Calculated properties

vdW-DF3-opt2 predicts that Bi₄SnTe₇ (space group P-3m1, trigonal) has a net moment of 0.00 μB/atom. r²SCAN predicts that BiO₂₂OsSr₄V₆ (space group P1, triclinic) (remark: the magnetic order is undecided) has a net moment of 0.03 μB/atom. optB88-vdW predicts that INdOs (space group P-3m1, trigonal) (remark: 4f moments left out) has a net moment of 0.00 μB/atom. GGA-PBEsol predicts that Co₂MnTa (space group P4/mmm, tetragonal) (120-degree spiral spin configuration) has a net moment of 0.00 μB/atom. r²SCAN predicts that Cr8Co (space group I4/mmm) has a net moment of 0.00 μB/atom. r²SCAN predicts that CaGe₂Ir₃ (space group P6/mmm, hexagonal) has a net moment of 0.00 μB/atom. HSE predicts that TmZnSn (space group P63/mmc) (remark: doubtful: the cells may be in different spin or electronic states, so their differences needn't come from the stated change) has a net moment of 0.34 μB/atom. GGA-PBEsol gives Mn₂Sb₃ (space group R-3c, rhombohedral) a net moment of 0.62 μB/atom. r²SCAN predicts that Mg2In3AlO8 (space group C2/m) has a net moment of 0.00 μB/atom. r2SCANh predicts that HgSnSr (space group P6₃mc, hexagonal) has a net moment of 0.00 μB/atom. r²SCAN gives Cu₃Ti₂ (space group I4/mmm, tetragonal) a net moment of 0.00 μB/atom. r2SCAN+U predicts that TaVO5 (space group Cc) has a net moment of 0.00 μB/atom.